Simulation summary

## ZrVSbO7 (space group Cmce)
r2SCAN+rVV10 results
net magnetic moment: 0.00 μB/formula unit

## triclinic Au4MgPd7 (space group P-1, #2)
PBEsol results
total magnetic moment: 0.00 μB/formula unit

## Ba2CuIrO6 (space group I4/mmm)
r2SCAN+U results
total magnetic moment per formula unit: 0.00 μB

## rhombohedral B6BaNi12 (space group R-3m, #166)
r2SCAN results
magnetic moment: 0.00 μB per formula unit

## tetragonal FeNb5 (space group P4/mmm, #123)
PBEsol results
remark: doubtful
total spin moment: 0.38 μB per formula unit

## monoclinic Br4MoRb (space group C2/c, #15)
r2SCAN results
total spin moment: 0.00 μB per formula unit

## MgAl2SbAsSe4 (space group P3m1)
r2SCAN+rVV10 results
total magnetic moment: 0.00 μB/formula unit

## rhombohedral GeSb2Se4 (space group R3m, #160)
r2SCAN+rVV10 results
magnetic moment: 0.00 μB per formula unit

## orthorhombic GeSi3 (space group Pmma, #51)
r2SCAN+rVV10 results
total spin moment: 0.00 μB/formula unit

## orthorhombic F7IrNi (space group Imma, #74)
r2SCAN+U results
magnetic moment per formula unit: 0.00 μB

## MnC2O4·3H2O (space group Pcca)
r2SCAN+U+rVV10 results
total magnetic moment per formula unit: 0.00 μB

## YV3O9 (space group C2/c)
r2SCAN results
magnetic moment: 0.00 μB/formula unit

## η-carbide CMo4Ni2
r2SCAN results
net magnetic moment: 0.00 μB per formula unit

## rhombohedral Ru2Sm (space group R-3m, #166)
PBE results
remark: 4f moments left out
net magnetic moment: 0.00 μB per formula unit

## MgAlTi6N8 (space group Fm-3m)
PBEsol results
total spin moment: 0.00 μB per formula unit

## orthorhombic CsInMgS3 (space group Cmcm, #63)
vdW-DF3-opt2 results
magnetic moment per formula unit: 0.00 μB

## orthorhombic CuFeGaO5Rh (space group Cmc2_1, #36)
r2SCAN+U+rVV10 results
remark: the magnetic order is undecided
total spin moment: 0.00 μB/formula unit

## T′-CuNd2O4
PBE results
remark: other calculations of this phase find no net moment
net magnetic moment: 5.73 μB per formula unit

## orthorhombic Ni4Si4Zr3 (space group Immm, #71)
r2SCAN results
net moment: 0.00 μB per formula unit

## monoclinic AlN3SiSr (space group P2_1, #4)
r2SCAN+rVV10 results
net magnetic moment per formula unit: 0.00 μB

## orthorhombic CN2V4 (space group Cmmm, #65)
r2SCAN results
net magnetic moment: 0.00 μB/formula unit

## MnFe2O5 (space group C2/c)
r2SCAN+U results
total spin moment per formula unit: 0.00 μB

## VZr2S3Se3 (space group P3m1)
optB88-vdW results
remark: another spin order may be lower
total magnetic moment: 1.05 μB/formula unit

## hexagonal NTi (space group P-6m2, #187)
r2SCAN+SOC results
remark: another spin order may be lower
net magnetic moment: 0.73 μB per formula unit

## gamma′-Co3Ti
r2SCAN results
remark: doubtful
net magnetic moment: 2.80 μB per formula unit

## cubic MoNiO6Sr2
r2SCAN+rVV10 results
remark: other calculations of this phase find no net moment
net moment per formula unit: 2.0 μB

## rhombohedral Mg4O5V (space group R-3m, #166)
r2SCAN results
magnetic moment: 0.00 μB/formula unit

## monoclinic As4Hf5Mn (space group C2/m, #12)
PBEsol results
remark: another spin order may be lower
magnetic moment: 1.45 μB/formula unit

## HfTi16Sn7O48 (space group C2/m)
r2SCANh results
net moment: 0.00 μB per formula unit

## Fe7Cr6 (space group R-3m)
LDA results
remark: another spin order may be lower
magnetic moment per formula unit: 2.18 μB

## trigonal Ca2In2NTl2 (space group P-3m1, #164)
r2SCAN results
net moment per formula unit: 0.00 μB

## monoclinic Ga4Se7Sr (space group Pc, #7)
r2SCAN+rVV10 results
total spin moment: 0.00 μB per formula unit